| compound | space group | theory | result |
|---|---|---|---|
| Al3V5 | I4/mmm | r2SCAN+D3(BJ)-ATM | volume of the conventional unit cell (Z = 2) 220.1 Å³; volume per atom 13.75 Å³ |
| Al2Cr3TiC2 | P3m1 | GGA-PBEsol | unit cell volume 91.22 Å³; number of formula units Z 1 |
| GaZnCsAs2 | C2/m | r2SCAN+rVV10 | cell volume (Z = 4) 553.6 Å³ |
| Bi2O2Se (bismuth oxyselenide) | C2/c | MACE-MPA-0 (machine-learned potential) | unit-cell volume (20 atoms) 409.5 Å³ |
| Cu4ScY3 | P4/mmm | r²SCAN | unit cell volume 158.2 Å³; number of formula units Z 1 |
| Pb4TeBr6 | Imm2 | r2SCAN+rVV10 | unit cell volume 676.9 Å³; number of formula units Z 2 |
| Nb2Ga | I4/mmm | GGA-PBEsol | unit cell volume (6 atoms) 100.2 Å³ |
| InPd3 | Pm-3m | AM05 | volume of the unit cell 62.83 Å³; number of atoms in the cell 4 |
| TlGaSrS4 | P4/nbm | r2SCAN0 | volume of the unit cell (Z = 2) 347.8 Å³ |
| W2VTa | Fm-3m | r²SCAN | unit cell volume (Z = 4) 251.5 Å³; volume per atom 15.72 Å³ |
| wurtzite indium antimonide | P63mc | r²SCAN | conventional cell volume 140.9 Å³; number of formula units Z 2 |
| Ge3MoN4 | R-3m | r²SCAN | conventional cell volume (hexagonal axes) 295.9 Å³; number of formula units Z 3 |